Computed values

Formula & Space group & System & Method & ρ$_{ph}$(77 K) from Ziman's formula (r2SCAN, with any SOC correction) [μΩ·cm] \\
\hline
Au$_2$Hf & P6$_2$22 & spin-orbit: if heavy & the Boltzmann equation for a metal (r²SCAN, scaled by Ziman's formula, with PBEsol's spin-orbit correction) & 4.36 \\
Zr$_3$HfN$_4$ & Pm$\bar{3}$m & spin-orbit: if heavy & the Boltzmann equation for a metal (r²SCAN, scaled by Ziman's formula, with PBEsol's spin-orbit correction) & 1.58 \\